First-principles data

Within r2SCAN meta-GGA, Cu2Y3Zn7 [R-3m] (remark: metallic, and in good metals electrons carry most of the heat) is found to have a bulk/shear modulus ratio of 2.11, a longitudinal acoustic velocity of 4.55 km s⁻¹, a transverse elastic wave velocity v_t of 2.46 km s⁻¹, an average speed of sound of 2.74 km s⁻¹, a Debye temperature of 316 K and a minimum lattice contribution to the thermal conductivity of 0.79 W/(m K). Within r2SCAN meta-GGA, B6Ba7O18Sc [R-3] (remark: metallic, and in good metals electrons carry most of the heat) is found to have a bulk/shear modulus ratio of 2.24, a longitudinal acoustic velocity of 4.58 km s⁻¹, a transverse elastic wave velocity v_t of 2.42 km s⁻¹, an average speed of sound of 2.71 km s⁻¹, a Debye temperature of 327 K and a minimum lattice contribution to the thermal conductivity of 0.86 W/(m K). Within r2SCAN meta-GGA, Mn2AsP [P-6m2] (remark: metallic, and in good metals electrons carry most of the heat) is found to have a bulk/shear modulus ratio of 1.36, a longitudinal acoustic velocity of 5.05 km s⁻¹, a transverse elastic wave velocity v_t of 3.07 km s⁻¹, an average speed of sound of 3.39 km s⁻¹, a Debye temperature of 404 K and a minimum lattice contribution to the thermal conductivity of 1.0 W/(m K). Within r2SCAN meta-GGA, InLa2O7Sb [Imma] is found to have a bulk/shear modulus ratio of 2.09, a longitudinal acoustic velocity of 6.35 km s⁻¹, a transverse elastic wave velocity v_t of 3.43 km s⁻¹, an average speed of sound of 3.83 km s⁻¹, a Debye temperature of 471 K and a minimum lattice contribution to the thermal conductivity of 1.3 W/(m K).